When MoCrCoIr (space group Pmmm) is calculated with r2SCAN, the nearest-neighbour bond length d(Co–Ir) is 2.63 Å and the nearest-neighbour bond length d(Mo–Cr) is 2.63 Å.